GaN with an amorphous In₀.₈Y₀.₂O₁.₅ overlayer
functional: r²SCAN with hybrid band edges
remark: a learned potential made the glass
hole barrier: 1.35 eV

amorphous ZrO₂ with a crystalline Al₃Mo metal gate, interfacial oxygen 4.5 nm⁻²
functional: r²SCAN with HSE06 band edges
remark: a learned potential made the glass; doubtful
hole barrier: 4.252 eV